(111) cubic CoCr3 surface (space group Pm-3n), terminated by a half-occupied layer of Cr over Co / r2SCAN / outward relaxation of surface Cr atoms relative to the slab center: 0.17 Å
triclinic AlCr8Zr3 (space group P1) / r2SCAN / ħω_p: 1.02 eV / root mean square (RMS) electron velocity on the Fermi surface: 0.95 ×10⁵ m/s / resistivity–mean free path product (ρλ): 49.1 ×10⁻¹⁶ Ω m² / minimum unscreened plasma frequency: 0.86 eV / maximum plasma frequency: 1.18 eV / best-axis ρλ: 37.9 ×10⁻¹⁶ Ω m²
rhombohedral Ba3NaO6Ru (space group R-3c), 99Ru Mössbauer spectrum / r2SCAN / isomer shift (IS) at the Ru site relative to Ru metal: 0.03 mm/s / quadrupole coupling eQV_zz at the Ru site: -0.04 mm/s / electric field gradient Vzz at Ru: -0.46 ×10²¹ V/m² / quadrupole asymmetry parameter for ruthenium: 0.00
orthorhombic Ru2ScTa2 (space group Cmcm) / r2SCAN / density of states at the Fermi level: 0.35 per eV per atom
orthorhombic Sr3As4 (110)/cubic CrN (100) interface / r²SCAN+rVV10 with HSE06 band edges / valence band offset (film relative to the substrate): 0.39 eV / conduction band offset (film relative to the substrate): -0.10 eV
hexagonal V2AlC (0001) covered by rhombohedral Pt3Te4 (0001) / r²SCAN+rVV10 / interface separation energy: 2.57 J/m2 / shortest interatomic distance across the interface: 2.53 Å / contact potential difference V_CPD: -0.17 eV
rhombohedral K3Pu3S8Sb (space group R-3m) / r²SCAN+rVV10 / V/N: 27.8 Å^3/atom
tetragonal La2PSb (space group P4/mmm) / r²SCAN+rVV10 / ρλ along the worst axis: 580 ×10⁻¹⁶ Ω m²
monoclinic AuSbSe3Sr (space group P21/m) / r²SCAN+rVV10 / L* (CIELAB colour): 68 / color coordinate a*: -2 / CIELAB b*: -3 / C*ab: 3
tetragonal As2Ni2Y (space group P4/nmm) / r2SCAN / Ni–As nearest-neighbor distance: 2.32 Å / Y–Ni nearest-neighbor distance: 3.09 Å
monoclinic C7H11N3O5 (space group P21) / r²SCAN+rVV10 / modulus of rigidity: 6.0 GPa / Young modulus: 16.1 GPa / Poisson ratio: 0.34 / D_calc: 1.67 g/cm^3 / modulus of hydrostatic compression: 15.5 GPa / universal anisotropy factor AU: 2.7
rhombohedral Au3InSc4 (space group R-3m) / PET-MAD-S 1.6 (machine-learned potential) / modulus of rigidity (Hill average): 39.63 GPa / aggregate Young's modulus Y (VRH): 104.5 GPa / elastic stiffness constant C11: 151.3 GPa / elastic stiffness constant C12: 73.87 GPa / elastic stiffness constant C13: 61.58 GPa / elastic stiffness constant C33: 164.1 GPa